{"formula": "SnMn2CeO6", "sg": "#146", "xc": "r2SCAN+U", "cell volume V (hexagonal axes, 30 atoms) [Å³]": 384.9}
{"formula": "AuGaBrI3", "sg": "P1", "xc": "PET-OMat-S+D3(BJ) (machine-learned potential)", "cell volume [Å³]": 217.3, "number of atoms in the cell": 6}
{"formula": "La2Si3O9", "sg": "#176", "xc": "r2SCAN0", "volume of the unit cell [Å³]": 402.4, "number of atoms in the cell": 28, "volume per atom [Å³]": 14.37}
{"formula": "C15H16INO3", "sg": "#4", "xc": "r2SCAN+rVV10", "conventional cell volume [Å³]": 713.5, "number of atoms in the cell": 72}
{"formula": "VHfAs", "sg": "#139", "xc": "r²SCAN", "unit-cell volume (Z = 4) [Å³]": 195.7, "volume per atom [Å³]": 16.31}
{"formula": "In4CuAu", "sg": "#97", "xc": "GGA-PBE", "unit cell volume [Å³]": 260.8, "number of atoms in the cell": 12}
{"formula": "InAuPdGe", "sg": "P3m1", "xc": "GGA-PBE", "volume of the conventional unit cell [Å³]": 80.68, "number of atoms in the cell": 4, "volume per atom [Å³]": 20.17}
{"formula": "AuNiZr2", "sg": "#26", "xc": "GGA-PBEsol", "volume of the conventional unit cell [Å³]": 144.5, "number of atoms in the cell": 8, "volume per atom [Å³]": 18.06}
{"formula": "chalcopyrite ZnGeP2", "sg": "#122", "xc": "PBE+D3", "volume of the conventional unit cell [Å³]": 316.0, "number of formula units Z": 4}
{"formula": "Al3InS4", "sg": "#194", "xc": "r2SCAN+rVV10", "volume of the unit cell [Å³]": 739.2, "number of formula units Z": 4}
{"formula": "Mo", "xc": "spline MEAM (force field)", "volume of the unit cell (2 atoms) [Å³]": 31.78}
{"formula": "AlSc3N4", "sg": "#12", "xc": "DFT-LDA", "unit cell volume [Å³]": 163.6, "number of formula units Z": 2}